crystal & space group & theory & result \\
\hline
rhombohedral CaPd3V4O12 & R-3 & r²SCAN+U & logarithmic volume derivative of the magnetic moment 1.00; bulk modulus of elasticity 225 GPa \\
Pd8As2Se & C2/m & r2SCAN & E_f -0.3 eV atom⁻¹ \\
orthorhombic LuNiSi2 & Cmcm & r2SCAN & Lu 5d partial density of states at the Fermi level per eV per Lu atom 0.45; Lu 4f partial density of states at the Fermi level per eV per Lu atom 0.003; Ni 3d partial density of states at the Fermi level per eV per Ni atom 0.29; Si 3p partial density of states at the Fermi level per eV per Si atom 0.18 \\
Sr3Ta2VO9 & P-3m1 & r²SCAN+U & Ta–O nearest-neighbor distance 1.92 Å; V–O nearest-neighbor distance 2.05 Å; Sr–O nearest-neighbor distance 2.82 Å \\